Lu6Ni2Pd in Immm, no. 71 by r2SCAN → cell volume V 789.8 Å³, number of formula units Z 4
In2Te2S3 in C2/m, no. 12 by r2SCAN+rVV10 → unit cell volume 395.2 Å³, number of formula units Z 2, volume per atom 28.23 Å³
CaMg7Ni16O32 in I-42m by r2SCAN+U → unit cell volume 1135 Å³, number of atoms in the cell 112
PbGeAs2 in I-42d by r2SCAN → unit cell volume 425.0 Å³, number of formula units Z 4
Bi4As3Se in Pm, no. 6 by r2SCAN+rVV10 → cell volume 221.7 Å³, number of formula units Z 1
TiTa in P4/mmm, no. 123 by PET-OMAD-S (machine-learned potential) → unit cell volume (8 atoms) 136.3 Å³
nickel orthotellurate in R3, no. 146 by HSEsol → unit cell volume (hexagonal axes) 301.8 Å³, number of formula units Z 3
NaZnAs in P-6m2, no. 187 by vdW-DF3-opt2 → volume of the unit cell (Z = 1) 67.17 Å³, volume per atom 22.39 Å³